Computed values

[DFT-r2SCAN] RuRhGaSi (space group F-43m): number of electrons in occupied 4p states per Ga atom = 2.1, occupied Ga 4p band center relative to the Fermi level = -5.47 eV, number of electrons in occupied 3p states per Si atom = 2.5, occupied Si 3p band center relative to the Fermi level = -5.60 eV
[DFT-r2SCAN] La4Ni2Sn5 (space group No. 12): number of electrons in occupied 5s states per Sn atom = 1.4, occupied Sn 5s band center relative to the Fermi level = -7.31 eV, number of electrons in occupied 5p states per Sn atom = 2.8, occupied Sn 5p band center relative to the Fermi level = -2.21 eV
[r²SCAN+U] SrMoO3 (space group Ibam): number of electrons in occupied 4d states per Mo atom = 3.8, number of electrons in occupied 2p states per O atom = 5.1
[DFT-r2SCAN] MgPd9Bi2 (space group No. 123): number of electrons in occupied 4d states per Pd atom = 9.4, occupied Pd 4d band center relative to the Fermi level = -2.60 eV, number of electrons in occupied 6s states per Bi atom = 1.7, occupied Bi 6s band center relative to the Fermi level = -11.20 eV, number of electrons in occupied 6p states per Bi atom = 2.9, occupied Bi 6p band center relative to the Fermi level = -4.61 eV
[DFT-r2SCAN] La2Pd2In3 (space group No. 12): number of electrons in occupied 5d states per La atom = 2.1, occupied La 5d band center relative to the Fermi level = -2.08 eV, number of electrons in occupied 4f states per La atom = 0.2, occupied La 4f band center relative to the Fermi level = -1.73 eV, number of electrons in occupied 4d states per Pd atom = 9.3, occupied Pd 4d band center relative to the Fermi level = -3.31 eV
[r²SCAN+rVV10] Cs3Er2Br9 (space group No. 167): number of electrons in occupied 5p states per Cs atom = 6.0, occupied Cs 5p band center relative to the valence band maximum = -6.53 eV, number of electrons in occupied 5d states per Er atom = 1.8, number of electrons in occupied 4p states per Br atom = 5.5, occupied Br 4p band center relative to the valence band maximum = -1.20 eV
[DFT-r2SCAN] La3Fe2Cu2Si4 (space group Immm): number of electrons in occupied 5d states per La atom = 2.3, occupied La 5d band center relative to the Fermi level = -2.44 eV, number of electrons in occupied 4f states per La atom = 0.2, occupied La 4f band center relative to the Fermi level = -1.85 eV, number of electrons in occupied 3d states per Fe atom = 6.7, occupied Fe 3d band center relative to the Fermi level = -2.53 eV
[DFT-r2SCAN] Nb15MoO40F (space group No. 5): number of electrons in occupied 2p states per F atom = 5.5, occupied F 2p band center relative to the valence band maximum = -6.46 eV
[DFT-r2SCAN] Ca3Ni4Si2 (space group No. 12): number of electrons in occupied 3d states per Ni atom = 9.0, occupied Ni 3d band center relative to the Fermi level = -1.94 eV, number of electrons in occupied 3p states per Si atom = 3.6, occupied Si 3p band center relative to the Fermi level = -3.37 eV
[DFT-r2SCAN] Sc5Pt2As (space group No. 140): number of electrons in occupied 3d states per Sc atom = 1.8, occupied Sc 3d band center relative to the Fermi level = -2.01 eV, number of electrons in occupied 5d states per Pt atom = 9.0, occupied Pt 5d band center relative to the Fermi level = -4.00 eV, number of electrons in occupied 4s states per As atom = 1.6, occupied As 4s band center relative to the Fermi level = -11.41 eV
[DFT-r2SCAN] Nb4SnC2Sb (space group No. 187): number of electrons in occupied 4d states per Nb atom = 4.2, occupied Nb 4d band center relative to the Fermi level = -3.38 eV, number of electrons in occupied 5s states per Sn atom = 1.4, occupied Sn 5s band center relative to the Fermi level = -8.01 eV, number of electrons in occupied 5p states per Sn atom = 2.7, occupied Sn 5p band center relative to the Fermi level = -3.57 eV
[DFT-r2SCAN] CsCu3Sc2S5 (space group No. 63): number of electrons in occupied 5p states per Cs atom = 6.0, occupied Cs 5p band center relative to the valence band maximum = -8.52 eV, number of electrons in occupied 3d states per Cu atom = 9.7, occupied Cu 3d band center relative to the valence band maximum = -2.12 eV, number of electrons in occupied 3d states per Sc atom = 1.7, number of electrons in occupied 3p states per S atom = 5.0